Calculated properties

r²SCAN gives tetragonal La2MgZn4Ge3 (P-4m2) a unscreened plasma energy of free electrons of 2.95 eV, a least unscreened plasma energy over polarisations of 2.61 eV, a lowest plasmon of 13.61 eV, a sunlight absorbed by an opaque piece of 44 %, a daylight through a 10 nm film of 19 % and a width of hyperbolic range of 0.00 eV.

r²SCAN predicts that cubic CuMnCr4S8 (F-43m) has a unscreened plasma energy of free electrons of 1.54 eV, a lowest plasmon of 20.81 eV, a sunlight absorbed by an opaque piece of 70 %, a daylight through a 10 nm film of 46 % and a mean interband ε2 from 800 to 2500 nm of 3.2.

r²SCAN gives tetragonal CaPt4Zn8 (I4/mmm) a unscreened plasma energy of free electrons of 5.88 eV, a least unscreened plasma energy over polarisations of 4.58 eV, a lowest plasmon of 13.47 eV, a plasmonic quality −ε1/ε2 at 633 nm of 1.6, a sunlight absorbed by an opaque piece of 29 % and a daylight through a 10 nm film of 47 %.

r²SCAN gives orthorhombic Pt4Cu5Ag (Pmmm) a unscreened plasma energy of free electrons of 5.99 eV, a least unscreened plasma energy over polarisations of 5.22 eV, a plasmonic quality −ε1/ε2 at 633 nm of 0.42, a sunlight absorbed by an opaque piece of 32 %, a daylight through a 10 nm film of 25 % and a width of hyperbolic range of 0.00 eV.

r²SCAN gives La2Rh4AgSn3 (P-4m2) a unscreened plasma energy of free electrons of 3.42 eV, a least unscreened plasma energy over polarisations of 2.73 eV, a lowest plasmon of 12.12 eV, a plasmonic quality −ε1/ε2 at 633 nm of 0.06, a sunlight absorbed by an opaque piece of 42 % and a daylight through a 10 nm film of 26 %.

r²SCAN gives Pt8Ga2Ge (C2/m) a unscreened plasma energy of free electrons of 3.64 eV, a least unscreened plasma energy over polarisations of 2.90 eV, a lowest plasmon of 20.14 eV, a plasmonic quality −ε1/ε2 at 633 nm of 0.18, a sunlight absorbed by an opaque piece of 39 % and a daylight through a 10 nm film of 22 %.

r²SCAN gives HfZr2Rh5 (Pbam) a unscreened plasma energy of free electrons of 3.05 eV, a least unscreened plasma energy over polarisations of 2.75 eV, a lowest plasmon of 10.28 eV, a sunlight absorbed by an opaque piece of 43 %, a daylight through a 10 nm film of 20 % and a width of hyperbolic range of 0.00 eV.

r²SCAN gives monoclinic Sc2ZnSi2 (C2/m) a unscreened plasma energy of free electrons of 2.70 eV, a least unscreened plasma energy over polarisations of 2.54 eV, a lowest plasmon of 15.88 eV, a sunlight absorbed by an opaque piece of 47 %, a daylight through a 10 nm film of 25 % and a width of hyperbolic range of 0.00 eV.